Simulation summary

crystal  symmetry  system  method  result
tetragonal AlCuPt$_2$  P4/mmm, no. 123  neutral antisite Al on the Pt sublattice, 32-atom cell  DFT-r2SCAN  density of electronic states g(E) within roughly 0.4 eV on either side of the Fermi level 0.246 states/eV per atom
SrZnAs2  Pnma  -  DFT-r2SCAN  Bader partial charge averaged over Sr sites 1.42 e; Bader partial charge averaged over Zn sites 0.50 e; Bader partial charge averaged over As sites -0.96 e